Computed values

| crystal | theory | remark | result |
|---|---|---|---|
| Imm2 Cu2GeTe3(010) on P63/mmc Ru2B3(10-10) | r2SCAN+rVV10 | - | work of separation 1.55 J/m²; shortest distance across 2.07 Å; contact potential -0.45 eV |
| film of La (001) on BaF2 (111) | r2SCAN+rVV10 | this method failed a lab check: a work of adhesion's change between two substrates | work of separation 0.67 J/m²; work of adhesion (at most twice the metal's surface energy) 0.67 J/m²; contact angle 101 degrees |
| tetragonal NaMgAs (001) grown on TiO2 (100) (P4_2/mnm) | r2SCAN+rVV10 | - | work of separation 0.531 J/m²; shortest distance across 2.40 Å; interface dipole -2.52 eV |
| trigonal Ti6O (0001) grown on hexagonal Sr (0001) | r2SCAN+rVV10 | - | work of separation 1.94 J/m²; shortest distance across 3.15 Å; contact potential 2.05 eV |